Q: What does r²SCAN+D3(BJ)-ATM+SOC give for Nb<sub>2</sub>GaC MAX phase (space group P6<sub>3</sub>/mmc)?
A: The conventional cell volume is 114.6 Å³ and the number of formula units Z is 2.

Q: What does LDA give for C<sub>6</sub>H<sub>12</sub>N<sub>2</sub>S<sub>4</sub>Sn (space group C2/c) (remark: doubtful: it relaxed to a cell whose proportions differ from the given one's by over 8%)?
A: The unit cell volume (Z = 4) is 1082 Å³.

Q: What does HSE06 give for Ti<sub>2</sub>SnC MAX phase?
A: The cell volume V (Z = 2) is 117.7 Å³ and the volume per atom is 14.71 Å³.

Q: What does PBEsol+D3(BJ) give for CaMgAgAuZn (space group C222<sub>1</sub>)?
A: The unit cell volume (Z = 4) is 393.2 Å³.

Task: estimate the HSE06 result for Ni<sub>2</sub>PtAl<sub>3</sub> (space group P3m1).
Answer: unit cell volume 80.77 Å³ and number of formula units Z 1

Q: What does LDA give for CdLaAuGa (space group F-43m)?
A: The unit-cell volume (16 atoms) is 340.3 Å³ and the volume per atom is 21.27 Å³.

Task: estimate the r2SCAN result for Zn3Ta2O8 (space group C2/c).
Answer: volume of the conventional unit cell 638.0 Å³ and number of atoms in the cell 52

Task: estimate the PBEsol result for NaLiBi2O6 (space group R3).
Answer: unit cell volume (hexagonal axes) 377.9 Å³ and number of atoms in the cell 30

Task: estimate the rigid-ion Morse (force field) result for BaSrZr2O6 (space group P4/mmm).
Answer: unit cell volume 145.8 Å³ and number of atoms in the cell 10

Task: estimate the LDA result for Li<sub>6</sub>CdCl<sub>8</sub> (space group Fm-3m).
Answer: volume of the unit cell 1018 Å³ and number of atoms in the cell 60

Task: estimate the r2SCAN result for TaRhAgCu (space group F-43m).
Answer: unit cell volume (Z = 4) 241.4 Å³

Task: estimate the r2SCAN result for Li<sub>4</sub>CrSbO<sub>6</sub> (space group C2).
Answer: cell volume 219.4 Å³, number of formula units Z 2 and volume per atom 9.140 Å³